Simulation summary

r2SCAN+rVV10 run on phoenicochroite (Pb2CrO5) finished: B0 = 46 GPa
r²SCAN run on orthorhombic WMnB2 (space group Amm2, no. 38) finished: density of states at the Fermi energy including spin-orbit interaction = 0.20 per eV per atom, atomisation energy per atom including spin-orbit effects = 6.23 eV/atom